{"formula": "2H beta-CuSCN", "case": "Mg_Cu", "xc": "r2SCAN with HSE06 band edges", "remark": "further charges may be stable", "transition level (+1/-1) above E_v [eV]": 1.28, "transition level (+1/-1) below E_c [eV]": 1.92}
{"formula": "Tl2SiS3", "sg": "P-1", "case": "Tl on S's site, site 2i at 0.13 0.51 0.23", "xc": "r2SCAN+rVV10 with HSE06 band edges", "remark": "further charges may be stable", "triple donor level (+3/+2) above E_v [eV]": 0.72, "triple donor level (+3/+2) below E_c [eV]": 1.92, "double donor level (+2/+1) above E_v [eV]": 0.76, "double donor level (+2/+1) below E_c [eV]": 1.88, "donor level (+1/0) above E_v [eV]": 1.87, "donor ionization energy (+1/0) [eV]": 0.77}
{"formula": "ordered Mg0.5Zn0.5Se", "sg": "Pmn2_1, no. 31", "case": "Co_Mg", "xc": "hybrid DFT (HSE06)", "acceptor ionization energy (0/-1) [eV]": 2.91, "acceptor level (0/-1) below E_c [eV]": 0.10}
{"formula": "GaAl2As3", "sg": "Cc", "case": "interstitial As", "xc": "hybrid DFT (HSE06)", "remark": "further charges may be stable", "transition level (+3/+1) above E_v [eV]": 0.09, "transition level (+3/+1) below E_c [eV]": 1.99, "donor level (+1/0) above E_v [eV]": 0.83, "donor ionization energy (+1/0) [eV]": 1.25, "acceptor ionization energy (0/-1) [eV]": 1.04, "acceptor level (0/-1) below E_c [eV]": 1.04}
{"formula": "ordered Mg0.25Hg0.5Cd0.25Te", "sg": "I-42m, no. 121", "case": "F_Te", "xc": "hybrid DFT (HSE06)", "donor level (+1/0) above E_v [eV]": 1.11, "donor ionization energy (+1/0) [eV]": 0.00}
{"formula": "AuSeO3", "sg": "P-1, no. 2", "case": "Cl_O, Wyckoff site 2i, x = 0.39, y = 0.06, z = 0.82", "xc": "DD-RSH-CAM", "donor level (+1/0) above E_v [eV]": 1.64, "donor ionization energy (+1/0) [eV]": 1.53}
{"formula": "BiCuOSe", "sg": "P4/nmm, no. 129", "case": "F_Se", "xc": "r2SCAN with HSE06 band edges", "donor level (+1/0) above E_v [eV]": 1.13, "donor ionization energy (+1/0) [eV]": 0.00}
{"formula": "Si", "case": "S_Si–Al_Si complex", "xc": "DFT (r2SCAN)", "remark": "at or just beyond a band edge in HSE06", "acceptor ionization energy (0/-1) [eV]": 0.89}